{"formula": "MoSn4S10", "sg": "C2/m", "xc": "rVV10", "remark": "another spin order may be lower", "net magnetic moment [μB per formula unit]": 0.81}
{"formula": "HgLi₃", "sg": "Pnma, #62", "xc": "DFT (r2SCAN)", "net magnetic moment [μB per formula unit]": 0.00}
{"formula": "beta-trimagnesium diarsenide", "sg": "P-3m1, #164", "xc": "DFT (r2SCAN)", "net magnetic moment [μB per formula unit]": 0.00}
{"formula": "thiospinel copper thiochromite", "xc": "DFT-PBEsol", "net magnetic moment [μB per formula unit]": 5.03}
{"formula": "Ni₃Mn₂Si₃", "sg": "P2₁/m, #11", "xc": "DFT (r2SCAN)", "remark": "the magnetic order is undecided", "net magnetic moment [μB per formula unit]": 3.30}
{"formula": "TiMnNiO₄", "sg": "Imma, #74", "xc": "r2SCAN+U", "net magnetic moment [μB per formula unit]": 3.00}
{"formula": "Mo₂Cu₃O₉", "sg": "P2₁/m, #11", "xc": "DFT (r2SCAN)", "net magnetic moment [μB per formula unit]": 0.00}
{"formula": "Ca4GdO4N", "sg": "I4/m", "xc": "DFT (r2SCAN)", "remark": "the magnetic order is undecided", "net magnetic moment [μB per formula unit]": 7.0}